Simulation summary

Q: What does DFT-r2SCAN give for a dilute O solute in Lu3C2 in C2/m?
A: The heat of solution of oxygen on the carbon sublattice is -6.95 eV, the heat of solution of oxygen on the carbon sublattice at the solubility limit is -0.35 eV and the relaxation volume of O on the C site is -4.9 Å3.